Computed values

## KBe2MoF8 (space group R-3, #148)
r²SCAN+U results
saturation magnetic polarisation Js: 0.22 T

## Cs2CuBr2Cl2 (space group Cmce, #64)
r²SCAN+U+rVV10 results
saturation magnetic polarisation Js: 0.051 T